According to r²SCAN, Pt5Co3 (Cmmm) has a magnetic moment of 1.0 Bohr magnetons per atom.